Computed values

At the r²SCAN+rVV10 with HSE06 band edges level, Y on Ba's site in rock-salt BaTe (Fm-3m) (in the growth that favours it most) shows a defect formation energy E^f for a mid-gap Fermi level of -0.58 eV. According to r²SCAN with HSE06 band edges, a hydrogen interstitial in BaMo4O16P2 (I-42m) (under the most favorable growth conditions for the defect) has a defect formation energy E^f for a mid-gap Fermi level of 1.09 eV. According to r²SCAN+rVV10 with HSE06 band edges, strontium substituting for silver in InZn2AgTe4 (I-42m) (under the most favorable growth conditions for the defect) has a defect formation energy E^f for a mid-gap Fermi level of 1.86 eV. At the r²SCAN+rVV10 with HSE06 band edges level, lithium substituting for cadmium in ordered Mg0.4Cd0.6Se (I-4m2) (lattice site 4e (0, 0, 0.2), growth environment where the defect forms most readily) (remark: further charges may be stable) shows a defect formation energy E^f for a mid-gap Fermi level of 0.38 eV. At the r²SCAN with HSE06 band edges level, cobalt substituting for cadmium in Cd2OSe (I-42d) (under the most favorable growth conditions for the defect) shows a defect formation energy E^f for a mid-gap Fermi level of 0.28 eV. At the r²SCAN with HSE06 band edges level, an oxygen self-interstitial in WLa6O12 (R-3) (under the most favorable growth conditions for the defect) shows a defect formation energy E^f for a mid-gap Fermi level of 1.12 eV. At the r²SCAN+rVV10 with HSE06 band edges level, Si vacancy in BiSiTe3 (P-31m) (in the growth that favours it most) (remark: further charges may be stable) shows a defect formation energy E^f for a mid-gap Fermi level of 0.66 eV. At the r²SCAN with HSE06 band edges level, nitrogen substituting for oxygen in X1-yttrium orthosilicate (lattice site 4e (0.29, 0.07, 0.34), growth environment where the defect forms most readily) shows a defect formation energy E^f for a mid-gap Fermi level of 1.37 eV. According to r²SCAN with HSE06 band edges, iron substituting for copper in Cu2BaO2 (I4_1/amd) (under the most favorable growth conditions for the defect) has a defect formation energy E^f for a mid-gap Fermi level of 2.20 eV. At the r²SCAN+rVV10 with HSE06 band edges level, samarium substituting for potassium in cubic cesium potassium antimonide (under the most favorable growth conditions for the defect) (remark: further charges may be stable) shows a defect formation energy E^f for a mid-gap Fermi level of 0.77 eV. At the r²SCAN with HSE06 band edges level, nitrogen substituting for oxygen in NbLaBa2O6 (C2/m) (lattice site 8j, frac. coords. 0.04 0.27 0.32, grown under conditions where the defect forms most readily) (remark: further charges may be stable) shows a defect formation energy E^f for a mid-gap Fermi level of 1.82 eV. According to r²SCAN+rVV10 with HSE06 band edges, a selenium self-interstitial in wurtzite cadmium selenide (P6_3mc) (under the most favorable growth conditions for the defect) has a defect formation energy E^f for a mid-gap Fermi level of 1.45 eV. According to r²SCAN+rVV10 with HSE06 band edges, fluorine substituting for sulfur in In4HgP4S (R3m) (under the most favorable growth conditions for the defect) (remark: further charges may be stable) has a defect formation energy E^f for a mid-gap Fermi level of 0.68 eV. At the r²SCAN+rVV10 with HSE06 band edges level, interstitial Ba in Ba2ZnSb2 (Ibam) (in the growth that favours it most) (remark: further charges may be stable) shows a defect formation energy E^f for a mid-gap Fermi level of 2.70 eV. At the r²SCAN with HSE06 band edges level, tellurium substituting for antimony in Al2SrSb2O7 (R32) (under the most favorable growth conditions for the defect) shows a defect formation energy E^f for a mid-gap Fermi level of 1.64 eV. According to r²SCAN with HSE06 band edges, interstitial Cl in Na6CdCl8 (Fm-3m) (in the growth that favours it most) has a defect formation energy E^f for a mid-gap Fermi level of 2.21 eV. At the r²SCAN+rVV10 with HSE06 band edges level, sulfur substituting for selenium in TeSe (P1) (1a site, fractional coordinates 0.5, 0.23, 0.68, growth limit where the defect forms most readily) shows a defect formation energy E^f for a mid-gap Fermi level of 0.14 eV. At the r²SCAN+rVV10 with HSE06 band edges level, interstitial P in SrCa2P2 (P-3m1) (in the growth that favours it most) (remark: further charges may be stable) shows a defect formation energy E^f for a mid-gap Fermi level of 2.29 eV. At the r²SCAN+rVV10 with HSE06 band edges level, molybdenum on the zirconium site in ZrMo2O8 (zirconium molybdate) (C2/m) (under the most favorable growth conditions for the defect) shows a defect formation energy E^f for a mid-gap Fermi level of -0.29 eV. According to r²SCAN+rVV10 with HSE06 band edges, antimony on the bismuth site in orthorhombic BiSbSe3 (under the most favorable growth conditions for the defect) (remark: further charges may be stable) has a defect formation energy E^f for a mid-gap Fermi level of -0.02 eV. According to r²SCAN with HSE06 band edges, sulfur substituting for arsenic in sperrylite (platinum diarsenide) (under the most favorable growth conditions for the defect) (remark: further charges may be stable) has a defect formation energy E^f for a mid-gap Fermi level of 0.03 eV. According to r²SCAN+rVV10 with HSE06 band edges, a selenium vacancy in In2SeS2 (P-3m1) (under the most favorable growth conditions for the defect) (remark: further charges may be stable; By its imaginary polar vibration the perfect crystal would distort at 0 K, and these numbers are for the undistorted form) has a defect formation energy E^f for a mid-gap Fermi level of -1.02 eV. At the r²SCAN with HSE06 band edges level, magnesium substituting for sodium in NbLaNaKO5 (P4/nmm) (under the most favorable growth conditions for the defect) (remark: further charges may be stable) shows a defect formation energy E^f for a mid-gap Fermi level of -0.86 eV. According to r²SCAN+rVV10 with HSE06 band edges, an indium self-interstitial in InSb (indium antimonide) (under the most favorable growth conditions for the defect) has a defect formation energy E^f for a mid-gap Fermi level of 1.25 eV.